Simulation summary

Q: What does DFT-r2SCAN give for AgPt [P4/mmm] (1 + 1 superlattice)?
A: The mean atomic volume is 16 Å3/atom.

Q: What does LAK give for TiNi2Al [Fm-3m, cubic] (+0.8% biaxial strain in the (001) plane)?
A: The mean atomic volume is 13 Å3/atom.

Task: estimate the r2SCAN + spin-orbit coupling result for hole-type charge carriers in Tl2SnF6 [P-3m1, trigonal].
Answer: S (600 K, doping 1e+18 cm⁻³) 863 uV/K, S (600 K, doping 1e+19 cm⁻³) 665 uV/K, S (600 K, doping 1e+20 cm⁻³) 466 uV/K and S (600 K, doping 1e+21 cm⁻³) 266 uV/K

Task: estimate the DFT-PBEsol result for Pt4NiHg [P4/mmm, tetragonal] (on the lattice of Pt4NiZn).
Answer: density of electronic states g(E) within roughly 0.2 eV on either side of the Fermi level 0.959 states/eV per atom, spin polarization P close to the Fermi level -5.71 %, highest spin magnetic moment among all atomic sites 0.589 Bohr magnetons and orbital moment m_orb of the most strongly magnetic element 0.005 Bohr magnetons

Task: estimate the rVV10 result for NaAlP2S6 [C2].
Answer: formation energy per atom -0.7 eV per atom

Q: What does DFT-HSE06 give for ordered SiTe1.5S0.5 [Cm, monoclinic]?
A: The calculated minimum direct band gap is 1.48 eV, the bandgap calculated with spin–orbit coupling (SOC) is 1.38 eV and the calculated SOC-corrected minimum direct gap is 1.50 eV.

Q: What does r2SCAN+rVV10 give for C12H16CoN2O6 [C2/c, monoclinic]?
A: The 2p-projected electron count per N site in the occupied bands is 3.2, the centre of gravity of the occupied N 2p states with respect to the top of the valence band is -5.04 eV, the 1s-projected electron count per H site in the occupied bands is 0.6, the centre of gravity of the occupied H 1s states with respect to the top of the valence band is -7.14 eV, the 3d-projected electron count per Co site in the occupied bands is 7.2 and the centre of gravity of the occupied Co 3d states with respect to the top of the valence band is -1.78 eV.

Q: What does r2SCAN+rVV10 give for a (012)-oriented surface of tin selenohypodiphosphate [P2_1/c, monoclinic]?
A: The surface energy σ is 0.3 J/m².

Q: What does DFT-r2SCAN give for K2W2O7 [P21/c]?
A: The ρ_calc is 5.78 g/cc, the E_compound − E_competing phases is -20 meV atom⁻¹ and the cohesive energy Ec is 5.81 eV per atom.

Task: estimate the DFT-r2SCAN result for LaZnAsO [R-3m, rhombohedral].
Answer: band gap pressure coefficient 32.2 meV/GPa, calculated band gap volume deformation potential -2.90 eV, calculated change in the smallest direct energy gap per unit volumetric strain -2.90 eV and bulk modulus B 90.1 GPa

Q: What does r2SCAN+rVV10 give for Sr3SbN [P6_3/mmc, hexagonal] (at 600 K)?
A: The ω at 50% κph accumulation (100 nm grains) is 66 cm^-1 and the ω at 90% κph accumulation (100 nm grains) is 353 cm^-1.

Task: estimate the DFT-r2SCAN result for NbRuMo6 [P4/mmm] (remark: doubtful: two programs disagree under PBEsol).
Answer: imaginary refractive index (589 nm) 4.406 and imaginary refractive index (193 nm) 3.300

Q: What does r2SCAN+D3(BJ) give for Nb3Te2 [I4/mmm, tetragonal] (+0.75% uniaxial strain along [110])?
A: The cell parameter a is 3.500 angstrom, the lattice constant c is 18.19 angstrom, the ρ_calc is 7.959 g/cc, the avg. NN distance rNN is 2.872 angstrom, the shortest Nb nearest-neighbour distance is 2.868 angstrom and the longest Nb bond length in the first coordination shell is 3.017 angstrom.

Q: What does DFT-PBEsol give for YPd [Cmcm]?
A: The mean atomic volume is 22 Å3/atom.

Q: What does r2SCAN+rVV10 give for zinc-blende magnesium selenide?
A: The mean atomic volume is 26 Å3/atom.

Task: estimate the r2SCAN+rVV10 result for C13H12F3NO2 [P2_1, monoclinic].
Answer: 2p-projected electron count per N site in the occupied bands 3.6, centre of gravity of the occupied N 2p states with respect to the top of the valence band -2.65 eV, 2p-projected electron count per F site in the occupied bands 5.2 and centre of gravity of the occupied F 2p states with respect to the top of the valence band -5.75 eV